HSE06+D3 gives NdCu3Se2S in Pnma (remark: 4f moments left out) a total spin moment of 0.00 μB/formula unit. r2SCAN+U predicts that Cr3Sb2AsO12 in Cmmm has a total magnetic moment per formula unit of 0.00 μB. r2SCAN+rVV10 gives PdCdCl$_{6}$ in R$\bar{3}$, no. 148 a net magnetic moment of 0.00 μB per formula unit. DFT-PBE gives NaBH$_{4}$ (sodium borohydride) in R$\bar{3}$m, no. 166 a total spin moment per formula unit of 0.00 μB. DFT-r2SCAN predicts that SrF$_{2}$ (strontium fluoride) in P6$_{3}$mc, no. 186 has a total magnetic moment of 0.00 μB per formula unit. DFT-r2SCAN gives ZrTi3CrMn3Fe4 in Pm a total magnetic moment per formula unit of 10.52 μB. r2SCAN+rVV10 gives Sr3WTe5 in P-1 a total magnetic moment of 0.00 μB/formula unit. DFT-PBEsol gives L21 SnRu$_{2}$Cr (remark: not the ground state) a magnetic moment per formula unit of 2.06 μB. DFT-r2SCAN predicts that Y$_{2}$AsO$_{2}$ in P4$_{2}$/mnm, no. 136 has a net magnetic moment of 0.00 μB/formula unit. DFT-r2SCAN predicts that RbHS (rubidium hydrosulfide) in P4/nmm, no. 129 has a magnetic moment per formula unit of 0.00 μB. DFT-PBEsol predicts that Ni$_{2}$SeO in P4/mmm, no. 123 (remark: doubtful; another spin order may be lower) has a net moment of 0.56 μB/formula unit. r2SCANh predicts that AlInAg$_{2}$O$_{4}$ in P$\bar{3}$m1, no. 164 has a total magnetization of 0.00 μB per formula unit.